formula; symmetry; functional; remark; total magnetization [μB per formula unit]
Tl2CuAsO4; P21; r2SCAN; -; 0.00
cesium lithium arsenide CsLi2As; I41/amd, No. 141; r2SCAN; -; 0.00
CoFe intermetallic; R-3m, No. 166; r2SCAN; -; 4.44
thallium niobium oxide TlNbO3; R3m, No. 160; r2SCAN+rVV10; -; 0.00
Ba2C2O; P-3m1, No. 164; PBE; -; 0.00
Ti3Co3SiGe2; P-62c; r2SCAN+rVV10; another spin order may be lower; 1.64
sodium lithium rhenium oxide NaLiRe2O8; C2, No. 5; r2SCAN; -; 0.00
Si(CN2)2; Pn-3m; r2SCAN+rVV10; -; 0.00
manganese iridium germanide MnIr2Ge; Fm-3m, No. 225; rSCAN; another spin order may be lower; 5.00
rubidium barium neptunium sulfide Rb2BaNp2S7; I4/mmm, No. 139; r2SCAN+rVV10; -; 0.00
InCrO4; Cmmm; r2SCAN+U; -; 1.00
Sc3Te2; Pnma; r2SCAN; -; 0.00
strontium cobalt rhodium oxide Sr2CoRhO6; C2/m, No. 12; r2SCAN+U; -; 6.0
lithium lanthanum ruthenium hydride LiLaRuH6; F-43m, No. 216; PBE; -; 0.00
europium indium phosphide Eu3In2P4; Pnnm, No. 58; BEEF-vdW; -; 21.0
lithium chromium oxide Li2CrO3; R-3c, No. 167; r2SCAN+U; -; 2.00
gallium vanadium oxide GaV2O5; P-1, No. 2; r2SCAN+U; -; 0.00
FeNi intermetallic; P-6m2, No. 187; rVV10; -; 3.15
YRe2Si2C; P4/mmm, No. 123; r2SCAN; -; 0.00
lithium indium oxide LiInO2; R-3m, No. 166; HSE06; -; 0.00
potassium molybdenum chloride K3MoCl6; Fm-3m, No. 225; SCAN; another spin order may be lower; 3.0
hafnium vanadium tin oxide HfVSn2O8; Immm, No. 71; PBEsol+SOC; another spin order may be lower; 1.00
CoAl2SeO8; Cmmm; HSEsol; another spin order may be lower; 1.00
Cu4FeSi2S7; C2, No. 5; r2SCAN; not the ground state; 4.00